DFT results

Calculations on hexagonal K2S2 (P-62m) with r²SCAN+rVV10 with independent particles and HSE06's gap, at 589 nm yield a birefringence Δn at 589 nm for a photon energy below the direct gap of 0.290 and a refractive index n at 589 nm (below the direct band gap) of 1.84.
Calculations on hexagonal InBO2 (P6_3/m) with r²SCAN with independent particles and HSE06's gap, at 589 nm yield a birefringence Δn at 589 nm for a photon energy below the direct gap of 1.391 and a refractive index n at 589 nm (below the direct band gap) of 2.37.
With r²SCAN with independent particles and HSE06's gap, at 589 nm, we obtain for R-Nb2O5 (C2/m) a birefringence Δn at 589 nm for a photon energy below the direct gap of 0.202 and a refractive index n at 589 nm (below the direct band gap) of 2.18.
With r²SCAN+rVV10 with independent particles and HSE06's gap, at 589 nm, we obtain for cubic K2TlAsS3 (P2_13) (gap: HSE06, wavelength: 589, thickness: 500) a birefringence Δn at 589 nm for a photon energy below the direct gap of 0.000.